Calculated properties

Calculations on La2Pd2AlInGa4 in Pmm2 with MACE-MPA-0 (machine-learned potential) yield a wavenumber of the lowest-lying optical phonon at the Brillouin zone centre (negative if imaginary) of 48.90 cm^-1. With DFT (PBEsol), we obtain for tetragonal Ga₄AsBi₃ in #121 a wavenumber of the lowest-lying optical phonon at the Brillouin zone centre (negative if imaginary) of 35.06 cm^-1. Calculations on L10 FeNi in #123 with EAM (force field) yield a wavenumber of the lowest-lying optical phonon at the Brillouin zone centre (negative if imaginary) of 376.4 cm^-1. With DFT (r2SCAN), we obtain for triclinic HgCoC₄N₄Se₃S in #1 (in the unit cell of CdHgC₄N₄Se₃S) a wavenumber of the lowest-lying optical phonon at the Brillouin zone centre (negative if imaginary) of 35.57 cm^-1. With DFT (PBEsol), we obtain for rhombohedral Ga₂Zn₂Mg₂Sr in #166 a wavenumber of the lowest-lying optical phonon at the Brillouin zone centre (negative if imaginary) of 70.59 cm^-1, a basal-plane resistivity due to electron-phonon scattering at room temperature of 12.47 μΩ cm, a phonon-limited electrical resistivity ρ_c at room temperature of 39.03 μΩ cm, a dimensionless electron–phonon coupling λ_el-ph of 0.299 and an electronic mean free path ℓ at room temperature of 12.71 nm. With DFT (PBEsol), we obtain for monoclinic GaLi₃P₂O₈ in #12 a wavenumber of the lowest-lying optical phonon at the Brillouin zone centre (negative if imaginary) of 146.3 cm^-1, an orientationally averaged electronic relative permittivity ε_r,∞ of 3.043 and a direction-averaged n(0) of 1.744. With DFT (PBEsol), we obtain for Ba2MnH7 in Cm (on the lattice of Ba2ReH7) a wavenumber of the lowest-lying optical phonon at the Brillouin zone centre (negative if imaginary) of 43.82 cm^-1. Calculations on orthorhombic CoFeB₂ in #44 (in the unit cell of FeRuB₂) with DFT (PBEsol) yield a wavenumber of the lowest-lying optical phonon at the Brillouin zone centre (negative if imaginary) of 199.0 cm^-1. With Stillinger-Weber (force field), we obtain for rhombohedral Zn₃HgS₃Se in #160 a wavenumber of the lowest-lying optical phonon at the Brillouin zone centre (negative if imaginary) of 45.31 cm^-1. Calculations on rhombohedral Pd₃PtSr₂ in #166 with DFT (PBEsol) yield a wavenumber of the lowest-lying optical phonon at the Brillouin zone centre (negative if imaginary) of 83.05 cm^-1. With DFT (PBEsol), we obtain for orthorhombic Ni₂RuCa₂ in #71 a wavenumber of the lowest-lying optical phonon at the Brillouin zone centre (negative if imaginary) of 119.2 cm^-1, a dimensionless electron–phonon coupling λ_el-ph of 0.204 and an electronic mean free path ℓ at room temperature of 9.756 nm. Calculations on A15 AuZr₃ with DFT (r2SCAN) yield a wavenumber of the lowest-lying optical phonon at the Brillouin zone centre (negative if imaginary) of 88.73 cm^-1.